DFT-r2SCAN run on orthorhombic CaCo2GeN in Cmcm finished: E_f = -0.51 eV atom⁻¹
r2SCAN+U run on triclinic Ba2Fe3HP6O22 in P-1 finished: E_f = -2.50 eV atom⁻¹
DFT-r2SCAN run on orthorhombic WPd5Pt6 in Immm finished: E_f = -0.17 eV atom⁻¹
PET-OMat-S (machine-learned potential) run on tetragonal ordered GaP0.875Sb0.125 in I-42m finished: E_f = -0.36 eV atom⁻¹
r2SCAN+rVV10 run on tetragonal RuSe in P4/nmm finished: E_f = -0.23 eV atom⁻¹
DFT-r2SCAN run on hexagonal Sc3NiPt2In3 in P-62m finished: E_f = -0.90 eV atom⁻¹
r2SCAN+rVV10 run on CuSiF6·4H2O in P21/c finished: E_f = -1.82 eV atom⁻¹
DFT-HSE06 run on monoclinic PbPdSe2O6 in C2/c finished: E_f = -0.88 eV atom⁻¹